First-principles data

[r2SCAN+rVV10] C24H30Dy2O18P6 [P-1]: bulk over shear modulus = 2.04, longitudinal sound speed = 3.69 km/s, transverse sound speed = 2.01 km/s, mean sound speed = 2.24 km/s, Debye temperature = 307 K, minimum lattice thermal conductivity = 0.91 W/(m K)
[DFT-r2SCAN] Zn3RhMg4 [P4/mmm]: electrons per atom (filled shells, Rh 4d) = 9.0, band centre from the Fermi level (filled shells, Rh 4d) = -2.16 eV, electrons per atom (filled shells, Zn 3d) = 10, band centre from the Fermi level (filled shells, Zn 3d) = -7.70 eV
[r2SCAN+rVV10] Co5RuMoW [C2], -1.6% uniaxial strain along [010]: density of states within about 0.4 eV of the Fermi level = 0.838 states/eV per atom
[DFT-PBEsol] ZnCuPtSc [F-43m]: density of states within about 0.2 eV of the Fermi level = 0.496 states/eV per atom, mean Fermi velocity = 6.428 10⁵ m/s, shear modulus (Hill average) = 27.78 GPa, Young's modulus (Hill average) = 78.19 GPa, Poisson's ratio (Hill average) = 0.407
[DFT-HSE06] Cu2SrTe2 [I4/mmm], -2.4% uniaxial strain along [100] (remark: without LO-TO splitting): highest zone-center phonon frequency = 140 cm⁻¹
[DFT-r2SCAN] AlAuTi2 [P4/mmm]: sizes of spin moments (with spin-orbit coupling, Ti) = 0.80 μB, net spin moment (with spin-orbit coupling) = 2.00 μB per formula unit
[DFT-r2SCAN] Pt2MgPa [Fm-3m]: surface energy of the lowest termination of the easiest face = 1.07 J/m², work function of the lowest termination of the easiest face = 3.49 eV
[DFT-HSE06] zinc blende BN, complex formed by carbon at the nitrogen position and a boron vacancy (remark: C_N–v_B can rearrange into a lower defect): net spin moment (charge 0) = 2 μB, net spin moment (charge -1) = 1 μB, net spin moment (charge -2) = 0 μB
[DFT-PBEsol] AgCd2AlSe4 [Cm], -1.5% uniaxial strain along [100]: energy relative to the unstrained cell = 0.764 meV/atom, uniaxial stress, positive in tension = -0.576 GPa
[r2SCAN and r2SCAN+rVV10] MgHgSn2P4 [I-4]: electronic permittivity = 10.5, ionic permittivity = 3.30, refractive index = 3.24, birefringence = 0.001, reflectance below the gap = 0.279, electronic polarisability = 36.2 Å³ per formula unit
[r2SCAN+rVV10 with HSE06 band edges] SiO2 (101) (I-42d) on a MgMoN2 (0001) (P63/mmc) substrate: valence offset (film less substrate) = -4.09 eV, conduction offset (film less substrate) = 2.45 eV
[r2SCAN+rVV10] Bi4In2CaSr2 [C2/m]: field gradient Vzz (Sr) = 1.49 ×10²¹ V/m², field gradient's asymmetry (Sr) = 0.27, quadrupole coupling size (Sr) = 11.0 MHz, highest NQR line (Sr) = 1.82 MHz, field gradient Vzz (Ca) = 1.24 ×10²¹ V/m², field gradient's asymmetry (Ca) = 0.87